DFT results

[r²SCAN with HSE06 band edges] anticotunnite Li₂O, Li-site Zn, 4c (0.14, 0.25, 0.58): ZPL position for hole capture by a center of charge -1 = 4.75 eV, Franck–Condon shift for hole capture at charge -1 = 1.63 eV, mean phonon energy of the q → q + 1 hole-capture transition with q = -1 = 60 meV, lower limit of the Huang-Rhys parameter for hole capture at q = -1 = 26.9, classical nonradiative hole-trapping barrier (defect charge -1 before capture) = 1.50 eV, peak emission energy Eem for hole capture at charge -1 (if radiative) = 3.12 eV
[r2SCAN] β-Ag₃VO₄: ordinary refractive index = 2.228, refractive index for polarisation parallel to the c-axis = 2.253
[r2SCAN] ZrTaSi in No. 189: average DOS within approximately ±0.2 eV of the Fermi level = 0.895 states/eV per atom
[r²SCAN with spin–orbit coupling] Ba₂CaPd₃O₆ in No. 69, conduction electrons: Seebeck coefficient α for a doping density of 1e+18/cm³ at 900 K = -810 μV/K, Seebeck coefficient α for a doping density of 1e+19/cm³ at 900 K = -615 μV/K, Seebeck coefficient α for a doping density of 1e+20/cm³ at 900 K = -416 μV/K, Seebeck coefficient α for a doping density of 1e+21/cm³ at 900 K = -216 μV/K
[r2SCAN] AuRhSnS₃ in No. 63: DOS at the Fermi level (SOC included) = 0.30 per eV per atom
[PET-OMat-S (machine-learned potential)] Ni₂ZrTi in No. 12, 2:2 superlattice: cell volume per atom = 15.3 Å3/atom
[r²SCAN with spin–orbit coupling] HfPdSi in Pnma, holes (remark: The undoped crystal's own electrons and holes change the coefficient by 10 μV/K or more up to 10²⁰ per cm³ at 300 K, up to 10²¹ at 600 K and up to 10²¹ at 900 K, and the second set's often at heavier doping and lower temperature too. Those values, of which some even have their sign reversed, hang on the overlap, and on giving electrons and holes the same relaxation time. HSE06 gives these bands no gap): maximum power factor divided by relaxation time at 300 K = 11 ×10¹⁰ W/(m K² s), maximum power factor divided by relaxation time at 600 K = 18 ×10¹⁰ W/(m K² s), maximum power factor divided by relaxation time at 900 K = 15 ×10¹⁰ W/(m K² s)
[AM05] In3Ga2BSb6 in P3m1, +2% biaxial strain in the (11-20) plane: calculated band gap = 0.00 eV
[HSE06] Cs₂WBrF₆ in No. 12: calculated Eg (direct) = 2.12 eV
[r2SCAN] TaSnSi₂CGe₃ in No. 8: average Ta-site bond length (first coordination sphere) = 2.008 Å
[r2SCAN] Ag3(AsF6)F6 in P-1: total magnetic moment per atom = 0.00 Bohr magnetons per atom
[r²SCAN+DMFT at 600 K with a fixed double counting] Y₃RuGe₂ in No. 62: DMFT magnetic-ion character of the band-edge states (lesser of the two edge values, 0 if there is no gap or a broad band defines it) = 0.00 %
[LDA] MgAl₂Si₂ in No. 164: average DOS within approximately ±0.2 eV of the Fermi level = 0.191 states/eV per atom
[r2SCAN] Zr2Fe3Ge in P63/mmc: K0 = 135 GPa
[r2SCAN] TiSi₂C₃ in No. 156: cell volume per atom = 11.2 Å3/atom
[HSE06+BSE] CsO₂Cl in No. 63, biaxially strained by +1.5% in the (100) plane: binding energy E_bind of the lowest momentum-direct exciton = 3.380 eV